First-principles data

| compound | symmetry | method | result | experiment |
|---|---|---|---|---|
| Cr₂P₅O₁₅ | P2/c | r2SCAN+U | calculated min. direct gap 0.29 eV | - |
| Li3LaAs2 | P-3m1 | r²SCAN | calculated min. direct gap 1.21 eV | - |
| Na4SnGe2S6 | C2 | HSE06 | calculated min. direct gap 2.79 eV; calculated band-gap energy (incl. SOC) 2.62 eV; calculated direct gap Eg,dir with spin-orbit coupling included 2.76 eV | Na4SnGe2S6 (monoclinic): band gap = 2.06 eV |
| LaAc₂NpO₈ | P2/m | HSE06 | calculated min. direct gap 2.31 eV; calculated band-gap energy (incl. SOC) 1.91 eV; calculated direct gap Eg,dir with spin-orbit coupling included 2.10 eV | - |
| kyanite-type Al₂GeO₅ | - | HSE06 | calculated min. direct gap 6.12 eV; calculated band-gap energy (incl. SOC) 6.04 eV | - |
| Rb₂KU₂O₇ | Cmcm | r2SCAN+U | calculated min. direct gap 1.43 eV; calculated band-gap energy (incl. SOC) 1.13 eV | - |
| Pb2MgWO6 | Pnma | r²SCAN | calculated min. direct gap 2.75 eV; calculated band-gap energy (incl. SOC) 2.69 eV | - |
| La₂GeO₄(CO₃) | P1̄ | HSE06 | calculated min. direct gap 6.18 eV; calculated band-gap energy (incl. SOC) 6.17 eV | - |